Within r²SCAN, La2Ir4AlGe3 [P-4m2] is found to have an Al 3p orbital occupancy per atom of 1.9, a mean energy of the filled aluminum 3p states measured from the Fermi level of -3.91 eV, a Ge 4s orbital occupancy per atom of 1.3, a mean energy of the filled germanium 4s states measured from the Fermi level of -9.50 eV, a Ge 4p orbital occupancy per atom of 2.8 and a mean energy of the filled germanium 4p states measured from the Fermi level of -4.02 eV.
Cr6Ni16Si7 [Fm-3m] was studied in r²SCAN, where its Cr 3d orbital occupancy per atom equals 5.0, its mean energy of the filled chromium 3d states measured from the Fermi level equals -1.91 eV, its Ni 3d orbital occupancy per atom equals 8.9, its mean energy of the filled nickel 3d states measured from the Fermi level equals -2.38 eV, its Si 3p orbital occupancy per atom equals 3.2 and its mean energy of the filled silicon 3p states measured from the Fermi level equals -4.69 eV.
cesium copper silver phosphide (Cs4CuAgP2) [No. 12] was studied in r²SCAN+rVV10, where its Cs 5p orbital occupancy per atom equals 5.9, its cesium 5p band centre (filled states only, valence band top at zero) equals -10.03 eV, its Cu 3d orbital occupancy per atom equals 9.8, its copper 3d band centre (filled states only, valence band top at zero) equals -2.17 eV, its Ag 4d orbital occupancy per atom equals 9.8 and its silver 4d band centre (filled states only, valence band top at zero) equals -4.45 eV.
antimony pentafluoride [No. 15] was studied in r²SCAN+rVV10, where its Sb 5s orbital occupancy per atom equals 0.6, its antimony 5s band centre (filled states only, valence band top at zero) equals -7.17 eV, its Sb 5p orbital occupancy per atom equals 0.8, its antimony 5p band centre (filled states only, valence band top at zero) equals -3.82 eV, its F 2p orbital occupancy per atom equals 5.5 and its fluorine 2p band centre (filled states only, valence band top at zero) equals -1.74 eV.
Within r²SCAN, intermetallic SrPtZn11 [No. 12] is found to have a Pt 5d orbital occupancy per atom of 9.4, a mean energy of the filled platinum 5d states measured from the Fermi level of -3.71 eV, a Zn 3d orbital occupancy per atom of 10 and a mean energy of the filled zinc 3d states measured from the Fermi level of -7.65 eV.
Within r²SCAN+U, potassium neptunium hafnium oxide (K2NpHfO6) [No. 225] is found to have a Hf 5d orbital occupancy per atom of 1.7, a hafnium 5d band centre (filled states only, valence band top at zero) of -2.78 eV, an O 2p orbital occupancy per atom of 4.8 and an oxygen 2p band centre (filled states only, valence band top at zero) of -1.81 eV.
Within r²SCAN+rVV10, C12H14Cl4N2Pt [P-1] is found to have a N 2p orbital occupancy per atom of 3.0, a nitrogen 2p band centre (filled states only, valence band top at zero) of -7.18 eV, a H 1s orbital occupancy per atom of 0.6, a hydrogen 1s band centre (filled states only, valence band top at zero) of -6.68 eV, a Pt 5d orbital occupancy per atom of 8.6 and a platinum 5d band centre (filled states only, valence band top at zero) of -1.43 eV.
As4CuMgSi2 [No. 82] was studied in r²SCAN, where its Cu 3d orbital occupancy per atom equals 9.7, its mean energy of the filled copper 3d states measured from the Fermi level equals -2.50 eV, its Si 3p orbital occupancy per atom equals 2.4, its As 4s orbital occupancy per atom equals 1.6, its mean energy of the filled arsenic 4s states measured from the Fermi level equals -10.79 eV and its As 4p orbital occupancy per atom equals 3.9.
KUVO6 [P21/c] was studied in r²SCAN, where its K 3p orbital occupancy per atom equals 6.0, its potassium 3p band centre (filled states only, valence band top at zero) equals -11.22 eV, its U 6d orbital occupancy per atom equals 1.6, its uranium 6d band centre (filled states only, valence band top at zero) equals -3.24 eV, its U 5f orbital occupancy per atom equals 2.6 and its uranium 5f band centre (filled states only, valence band top at zero) equals -1.69 eV.
palladium indium sulfide (Pd5InS) [No. 123] was studied in r²SCAN, where its Pd 4d orbital occupancy per atom equals 9.3, its mean energy of the filled palladium 4d states measured from the Fermi level equals -3.09 eV, its In 5s orbital occupancy per atom equals 1.1, its mean energy of the filled indium 5s states measured from the Fermi level equals -6.41 eV, its In 5p orbital occupancy per atom equals 1.9 and its mean energy of the filled indium 5p states measured from the Fermi level equals -4.01 eV.
Within r²SCAN, BaO6SbTa [No. 163] is found to have a Sb 5p orbital occupancy per atom of 1.0, an antimony 5p band centre (filled states only, valence band top at zero) of -4.11 eV, an O 2p orbital occupancy per atom of 5.0 and an oxygen 2p band centre (filled states only, valence band top at zero) of -1.80 eV.
intermetallic Ag5In2Ga4 [No. 12] was studied in r²SCAN, where its Ga 4s orbital occupancy per atom equals 1.3, its mean energy of the filled gallium 4s states measured from the Fermi level equals -6.16 eV, its Ga 4p orbital occupancy per atom equals 2.2 and its mean energy of the filled gallium 4p states measured from the Fermi level equals -3.46 eV.